Hf$_{5}$Ir$_{6}$Zn in Immm / DFT (r2SCAN) / average interband ε₂ between 800 and 2500 nm 23
Mn$_{2}$Fe$_{3}$Co$_{2}$ in C2/m, (110) surface plane, 11.4 Å thick film / hybrid DFT (HSE06) / calculated band-gap energy 0.00 eV
Fe$_{4}$AlSi$_{3}$ in P4/mmm / DFT (r2SCAN) / shear elastic modulus 165 GPa / Young modulus 408 GPa / Poisson ratio 0.24 / mass per unit volume 6.69 g/cc / hydrostatic bulk modulus 260 GPa / universal anisotropy index (5G_V/G$_{R}$ + K$_{V}$/K$_{R}$ − 6) 0.00
Ga2SnTe in I-42d, electrons / HSE06+SOC / Seebeck coefficient (1e+18 cm⁻³ doping, 300 K) -118 uV/K / Seebeck coefficient (1e+19 cm⁻³ doping, 300 K) -94 uV/K / Seebeck coefficient (1e+20 cm⁻³ doping, 300 K) -83 uV/K
YCu$_{2}$AlGe in I4mm / DFT (r2SCAN) / imaginary part of the interband dielectric function at 3 eV 12 / imaginary part of the interband dielectric function at 5 eV 9.4
Zr$_{2}$TiBi in P4/mmm / DFT (r2SCAN) / mean Bader atomic volume of zirconium 20.6 Å^3 / mean Bader atomic volume of titanium 17.5 Å^3 / mean Bader atomic volume of bismuth 30.4 Å^3
diamond cubic Si in Fd$\bar{3}$m, oxygen at an interstitial site adjacent to a platinum substitutional ($\mathrm{O_{i}}$–$\mathrm{Pt_{Si}}$) / hybrid DFT (HSE06) (remark: shallow levels aren't counted) / highest thermodynamically stable charge state 1 e / lowest charge at which the defect is stable -1 e
In$_{3}$Al$_{2}$P$_{5}$ in R3m / hybrid DFT (HSE06) / strong-absorption onset (α = 10 μm⁻¹) 3.159 eV / reflectance (589 nm) 27.23 % / index of refraction at 589 nm 3.183 / absorption index k at 589 nm 0.003 / index of refraction at 193 nm 1.908 / absorption index k at 193 nm 2.836
CuBTe2 in I-42d, (102) surface / DFT (r2SCAN) / surface energy γ 0.39 J m⁻²
Sr2RuH6 in Fm-3m, +3% biaxial strain in the (001) plane / DFT (r2SCAN) / mass per unit volume 4.092 g/cc / mean nearest-neighbour (NN) spacing 1.942 Å / d$_{min}$(Ru–first shell) 1.719 Å / distance from ruthenium to the furthest atom in its first coordination sphere 1.721 Å / strain perpendicular to the (001) plane -1.254 % [measured: unstrained Sr2RuH6 (fluorite-type metal lattice, Fm-3m): density = 4.25 g/cm³]
MgCdTe$_{2}$ in Amm2 / PET-OMAD-S (machine-learned potential) / volume 33.8 Å³/atom
CsPt$_{2}$Se$_{3}$ in R$\bar{3}$m / r2SCAN+rVV10 / electron DOS mass m$_{de}$ 0.98 m0 / conduction-band effective DOS at 300 K 2.4e+19 cm^-3 / energy offset of the second conduction band from the first 0.56 eV / hole mass 1.8 m0 / effective hole mass for density of states calculations 7.4 m0 / effective density of states for holes at T = 300 K 5e+20 cm^-3
Mg$_{2}$LaSmCu$_{4}$ in P$\bar{6}$m2, periodic 1/1 multilayer / DFT-PBEsol / DOS within ~0.4 eV of E$_{F}$ 1.496 states/eV per atom / spin polarization near E$_{F}$ 59.43 % / maximum spin magnetic moment on a single atom 5.508 Bohr magnetons
TiCu$_{5}$Sn$_{2}$ in P4/mmm / DFT (r2SCAN) (remark: metallic, and in good metals electrons carry most of the heat) / bulk-to-shear modulus ratio 3.16 / longitudinal wave velocity 4.63 km/s / transverse acoustic velocity 2.18 km/s / v$_{m}$ 2.46 km/s / T$_{D}$ 299 K / amorphous limit of the lattice thermal conductivity 0.84 W m-1 K-1
Zr$_{2}$CrPt$_{9}$ in P4/mmm / r2SCAN+SOC / magnetic anisotropy constant K -0.19 MJ/m³ / magnetic anisotropy ΔE -0.23 meV per magnetic atom / spin contribution to the magnetization 0.21 T
Sr$_{3}$RhSb$_{3}$ in C2/m / r2SCAN+rVV10 / density of states at the Fermi level 0.44 per eV per atom
Ba4N in P-1 / r2SCAN+rVV10 / NN Ba–N separation 2.54 Å / NN Ba–Ba separation 3.47 Å
BaMgRhIn3 in Pmma / DFT (r2SCAN) / reflectance (λ = 450 nm) 52 % / reflectance (λ = 550 nm) 54 % / reflectance (λ = 633 nm) 58 % / reflectance (λ = 650 nm) 57 %
Ta$_{6}$BSi$_{2}$ in P$\bar{6}$2m / MACE-MPA-0 (machine-learned potential) / lowest zone-centre optic mode frequency (negative when imaginary) 70.10 1/cm
LaSi$_{2}$ in C2/m / DFT (r2SCAN) / optical dielectric constant (real part, 633 nm) 3.3 / dielectric loss factor ε″ at 633 nm wavelength 15
Rb$_{3}$LiTh$_{2}$S$_{6}$ in C2/m / r2SCAN+rVV10 / calculated band-gap energy 3.22 eV
GeV$_{3}$O$_{9}$ in Cc / hybrid DFT (HSE06) (remark: without scattering by spins) / lattice thermal conductivity κ$_{a}$ at 300 K (Boltzmann transport, HSE06 hybrid functional) 2.19 W m-1 K-1 / κ$_{ph}$,b (300 K, HSE06 BTE) 1.84 W m-1 K-1 / phonon thermal conductivity along c at 300 K from Boltzmann transport calculations with the HSE06 hybrid functional 1.95 W m-1 K-1 / average isotopically pure lattice thermal conductivity at 300 K (BTE, HSE06) 2.06 W m-1 K-1 / κ$_{ph}$ at 300 K along the most thermally conductive direction, from the BTE at the HSE06 level 2.39 W m-1 K-1
YPSe2S2 in P-1 / r2SCAN+SOC / valence-band spin splitting 0.00 meV / α (VB spin splitting) 0.00 eV Å / conduction-band spin splitting 0.00 meV / spin-splitting strength α in the conduction band 0.00 eV Å
ordered inverse spinel Zn$_{2}$SnO$_{4}$ in P4$_{1}$22, lithium substituting for zinc ($\mathrm{Li_{Zn}}$), Wyckoff position 4a (0, 0.22, 0) / DD-RSH-CAM / (+/0) thermodynamic transition level above the valence band edge 1.47 eV / (+/0) thermodynamic transition level below the conduction band edge 3.34 eV / (0/-) thermodynamic transition level above the valence band edge 1.94 eV / (0/-) thermodynamic transition level below the conduction band edge 2.87 eV